DFT results

TaPt2S3Se3 (space group No. 156) was studied in rVV10, where its calculated band gap equals 0.00 eV.

trigonal strontium digermanide (r²SCAN-relaxed geometry) was studied in TASK, where its calculated band gap equals 0.00 eV.

AlSe (space group C2/m) was studied in HSE06, where its calculated band gap equals 2.30 eV.

KNbO2 (space group No. 194) was studied in HSE06, where its calculated band gap equals 1.81 eV.

Within HSE06, Rb2CaCdAs2 (space group No. 115) is found to have a calculated band gap of 1.29 eV.

Y2ScIr2 (space group No. 127) was studied in r2SCAN, where its calculated band gap equals 0.00 eV.

Tl2HgReCl8 (space group P-1) was studied in HSE06, where its calculated band gap equals 2.78 eV.

Ca5MgAu6 (space group No. 71) was studied in r2SCAN, where its calculated band gap equals 0.00 eV.

Mg14CdZnO16 (space group No. 47) was studied in GW (G0W0@r2SCAN), where its calculated band gap equals 5.07 eV.

IF5 (space group Cmc21) was studied in GW (G0W0@r2SCAN), where its calculated band gap equals 9.01 eV.

Within r2SCAN+U, RaSrMn2O6 (space group No. 194) is found to have a calculated band gap of 2.30 eV.

Li2ZnSnSeTe3 (space group No. 8) was studied in HISS, where its calculated band gap equals 1.61 eV.

Within DD-RSH-CAM with spin-orbit coupling, NaGeBO4 (space group I-4) is found to have a calculated band gap of 9.16 eV.

Within PBE0@PBE, the (1 0 0) surface plane of K2HOBr (space group No. 11) (film thickness 19.0 Å) is found to have a calculated band gap of 5.70 eV.

HfIrZn (space group No. 63) was studied in r2SCAN, where its calculated band gap equals 0.00 eV.

Within HSE06, NaLuCl4 (space group Pbcn) is found to have a calculated band gap of 6.42 eV.